crystal	space group	functional	reflectance (λ = 450 nm) [%]	reflectance (λ = 550 nm) [%]	reflectance (λ = 633 nm) [%]	reflectance (λ = 650 nm) [%]
SnPd2Sb	Pbcm	r2SCAN	55	67	67	68
SrAl3Ge3	R-3	r2SCAN	41	36	29	28
Ba3Ag4Ge4	Immm	r2SCAN	40	40	43	43
VTiGeN	P-3m1	r2SCAN	50	55	56	55
AlGa2Cu2Sr	Cmcm	r2SCAN	62	59	59	59
Al3Au4La2	Cmce	r2SCAN	57	62	66	66
PtNiSc2	Fm-3m	r2SCAN	28	37	47	49
ScVFe2	P4/mmm	r2SCAN	51	52	55	56
Pd2HfIn	P4/mmm	r2SCAN	38	50	57	57
Zn3Cr3O8	R-3m	r²SCAN+U	15	13	12	12
AgZn6In	Pmm2	r2SCAN	85	84	82	82
Au3Ge	Pmm2	r2SCAN	60	69	72	72
Ir4ZnB3	Pmmm	r2SCAN	44	41	43	43
Zn5Ir5La2	Pmmm	r2SCAN	51	59	63	64
Ta6Rh5Ir	Immm	r2SCAN	57	57	50	49
Al2InSc3	P4/mmm	r2SCAN	49	48	51	51
Pd2Zn13	C2/m	r2SCAN	67	67	70	71
AlAgBa	C2/m	r2SCAN	50	49	51	51
Ca2Rh5ZnAs2	P4/mbm	r2SCAN	45	54	56	57
Sn2Mg2CaSr	P-3m1	r2SCAN	52	57	53	53
In2GaSn	P4/mmm	r2SCAN	88	89	88	87
Zn2AgCu4	Immm	r2SCAN	55	69	78	80
AlZnPdCa	R3m	r2SCAN	51	61	71	72
Au2Rb6OF	R-3m	r²SCAN+rVV10	9	6	6	6